{"formula": "ZrSe2Br2", "sg": "C2/m", "xc": "r2SCAN+rVV10", "intralayer electron effective mass [mₑ]": 0.78, "n-type DOS effective mass [mₑ]": 1.5, "300 K effective density of conduction-band states N_C [per cm³]": 4.4e+19, "ΔE to next CB [eV]": 0.22, "m_h [mₑ]": 2.1, "in-plane hole effective mass [mₑ]": 3.2}
{"formula": "barićite (Mg₃(PO₄)₂·8H₂O)", "xc": "r2SCAN+rVV10", "intralayer electron effective mass [mₑ]": 0.50, "n-type DOS effective mass [mₑ]": 0.48, "300 K effective density of conduction-band states N_C [per cm³]": 8.3e+18, "ΔE to next CB [eV]": 2.44, "m_h [mₑ]": 14, "in-plane hole effective mass [mₑ]": 11}
{"formula": "C28H16Cu2FeN12", "sg": "P-1", "xc": "r2SCAN+rVV10", "intralayer electron effective mass [mₑ]": 31, "n-type DOS effective mass [mₑ]": 10, "300 K effective density of conduction-band states N_C [per cm³]": 8.2e+20, "ΔE to next CB [eV]": 0.00, "m_h [mₑ]": 10, "in-plane hole effective mass [mₑ]": 6.9}
{"formula": "Li2SeO3", "sg": "P-1", "xc": "r2SCAN+rVV10", "intralayer electron effective mass [mₑ]": 1.3, "n-type DOS effective mass [mₑ]": 1.4, "300 K effective density of conduction-band states N_C [per cm³]": 4.2e+19, "ΔE to next CB [eV]": 0.44, "m_h [mₑ]": 3.4, "in-plane hole effective mass [mₑ]": 3.4}
{"formula": "AuIrF₆", "sg": "No. 2", "xc": "r2SCAN+rVV10", "intralayer electron effective mass [mₑ]": 4.7, "n-type DOS effective mass [mₑ]": 7.9, "300 K effective density of conduction-band states N_C [per cm³]": 5.6e+20, "energy separation to the next conduction band of the same spin [eV]": 0.00, "energy offset to the CBM of the other spin channel [eV]": 1.90, "m_h [mₑ]": 3.5}